First-principles data

We ran derived from diffusion Monte Carlo on cohesion (with LDA's fixed nodes) and from the RPA on formation and cohesion (on r²SCAN's orbitals) on Al3BC3 (P6_3/mmc) and found that its RPA underestimate of E_coh is 0.35 eV atom⁻¹.
We ran derived from diffusion Monte Carlo on cohesion (with LDA's fixed nodes) and from the RPA on formation and cohesion (on r²SCAN's orbitals) on calcium ferrite-type CaAl2O4 (Pnma) and found that its RPA underestimate of E_coh is 0.25 eV atom⁻¹.